Computed values

- intermetallic Ca5PdAg2 (Pbam, no. 55): DFT-r2SCAN field gradient Vzz (Pd) -8.42 ×10²¹ V/m², field gradient's asymmetry (Pd) 0.16, quadrupole coupling size (Pd) 134 MHz, highest NQR line (Pd) 40.1 MHz, field gradient Vzz (Ag) -1.86 ×10²¹ V/m², field gradient's asymmetry (Ag) 0.80
- MgZnSe2 (I-42d): r2SCAN+rVV10 shifted to the HSE06 gap refractive index at long wavelengths 2.27, electronic permittivity 5.14, refractive index at 589 nm 2.38, birefringence at long wavelengths 0.007, birefringence at 589 nm 0.009, Abbe number 15